First-principles data

PET-MAD-S 1.6 (machine-learned potential) gives CsNaGeF₆ in F4̄3m a unit cell volume (Z = 4) of 610.0 Å³ and a volume per atom of 16.95 Å³. SCAN+rVV10 predicts that InAlWO6 in P-31c has a unit cell volume of 195.8 Å³ and a number of atoms in the cell of 18. HSE06 gives V₃Al₂GaO₁₂ in C2 a unit cell volume (Z = 2) of 599.8 Å³. PET-MAD-S 1.6 (machine-learned potential) gives LaAg4In2 in I4/mmm a unit cell volume (14 atoms) of 298.3 Å³. r2SCAN+SOC predicts that In₂PdZr in P4/mmm has a unit cell volume of 78.75 Å³ and a number of formula units Z of 1. GGA-PBE predicts that VMo2C3 in P-6m2 has a unit cell volume of 120.8 Å³, a number of formula units Z of 2 and a volume per atom of 10.07 Å³. r²SCAN gives PbGeSi3 in C2/m a unit cell volume (20 atoms) of 478.2 Å³. GGA-PBEsol predicts that Ni₂Rh₅ in I4/mmm has a unit cell volume of 177.1 Å³, a number of formula units Z of 2 and a volume per atom of 12.65 Å³. r²SCAN predicts that SmPd4Au4 in I4/mmm has a unit cell volume of 311.9 Å³, a number of formula units Z of 2 and a volume per atom of 17.33 Å³. RPBE predicts that TaAs₂ (tantalum diarsenide) in P6₂22 has a unit cell volume of 156.0 Å³ and a number of atoms in the cell of 9. r²SCAN gives AlAgSTe in Cc a unit cell volume of 408.9 Å³, a number of atoms in the cell of 16 and a volume per atom of 25.55 Å³. GGA-PBEsol predicts that YKSSe in R3m has a unit cell volume (hexagonal axes) of 317.3 Å³ and a number of atoms in the cell of 12. r²SCAN predicts that RbBO2 in R-3c has a unit cell volume (hexagonal axes, Z = 18) of 1162 Å³ and a volume per atom of 16.14 Å³. r²SCAN predicts that Sn₃Ge₂Si in P3m1 has a unit cell volume of 169.5 Å³ and a number of formula units Z of 1. HSE06 predicts that Al₄CdSb₄S in R3m has a unit cell volume (hexagonal axes) of 859.1 Å³ and a number of formula units Z of 3. GGA-PBE gives ordered AlIn₀.₅Ga₀.₅NAs in Cmm2 a unit cell volume (16 atoms) of 282.3 Å³ and a volume per atom of 17.65 Å³. GGA-PBEsol gives ordered Mg₀.₂₅Hg₀.₇₅O in Amm2 a unit cell volume of 265.7 Å³, a number of atoms in the cell of 16 and a volume per atom of 16.61 Å³. r2SCAN+rVV10 predicts that InSnPSe in P3m1 has a unit cell volume of 111.9 Å³, a number of atoms in the cell of 4 and a volume per atom of 27.97 Å³. r²SCAN gives Zn₅Ir₂Ca₅ in C2/m a unit cell volume of 559.7 Å³ and a number of formula units Z of 2. r2SCAN+D3(BJ) predicts that CdMgTe₂ in R3m has a unit cell volume (hexagonal axes) of 404.8 Å³ and a number of formula units Z of 3. r²SCAN predicts that SnSc₂S₄ in P2/m has a unit cell volume (7 atoms) of 161.4 Å³. rVV10 gives Mo₂ZrSn₂S₁₀ in P3̄m1 a unit cell volume (15 atoms) of 320.8 Å³ and a volume per atom of 21.38 Å³. r²SCAN gives Cu₄MnHf in F4̄3m a unit cell volume (Z = 4) of 327.4 Å³. r²SCAN gives GaNi₆Mn in P6̄m2 a unit cell volume (Z = 1) of 89.60 Å³.